First-principles data

crystal & space group & system & theory & result \\
\hline
CaMgIn6 & P4/mmm & - & r2SCAN meta-GGA & C$_{11}$ 57.9 GPa; C$_{12}$ 34.0 GPa; C$_{13}$ 34.3 GPa; C$_{33}$ 66.6 GPa; C$_{44}$ 14.1 GPa; C$_{66}$ 5.4 GPa \\
zinc-blende GaAs & F-43m & interstitial Ru, in the growth that favours it most & r2SCAN with HSE06 band edges & defect formation energy at the valence band maximum (q = +2) 2.60 eV; defect formation energy at the valence band maximum (q = +1) 2.84 eV; defect formation energy at the valence band maximum (q = -1) 5.13 eV; defect formation energy at the valence band maximum (q = -2) 6.85 eV \\